First-principles data

formula & space group & system & functional & result \\
\hline
Ba4Sb2Se11Si(010) surface & Cmc21 & terminated by Se over Se, from the bulk band edges & HSE06 & E_vac − E_CBM 3.48 eV \\
CuY & I41/amd & - & r2SCAN & shear modulus of elasticity 14.9 GPa; elastic modulus (E) 41.7 GPa \\
ordered Ge0.5Si0.5O2 & I-4 & - & r2SCAN & u_rms,∥c(Ge, 298 K) 0.088 Å; √⟨u_⊥c²⟩ of Ge at 298 K 0.087 Å; u_rms,∥c(Si, 298 K) 0.087 Å; √⟨u_⊥c²⟩ of Si at 298 K 0.088 Å; u_rms,∥c(O, 298 K) 0.123 Å; √⟨u_⊥c²⟩ of O at 298 K 0.110 Å \\
Cu4Ru & I4/mmm & - & PBEsol & C33 226.8 GPa; C44 105.4 GPa; directionally averaged bare plasma frequency 6.344 eV; ħω_p,ab 7.034 eV; c-axis unscreened plasma energy 4.668 eV; bulk resistivity × MFP, directional mean 7.141 10⁻¹⁶ Ω m² \\
AgIn & Pmmn & - & r2SCAN & ρλ along the worst axis 14.7 ×10⁻¹⁶ Ω m² \\
Ho2Se3 & Fddd & - & r2SCAN+rVV10 & electron effective mass me* along the b direction 0.32 m0; electron effective mass along [100] 0.41 m0; electron effective mass along the c axis 0.44 m0 \\
Mg3Pt3Zn2 & P63/mcm & - & r2SCAN & theoretical density 10.00 g/cc; energy relative to the most stable decomposition products 78 meV/atom; cohesive energy Ec 3.80 eV per atom; Fermi-level density of states 0.31 per eV per atom \\
Cu2Ni5 & C2/m & - & MACE-MPA-0 (machine-learned potential) & formation energy 0.03 eV per atom \\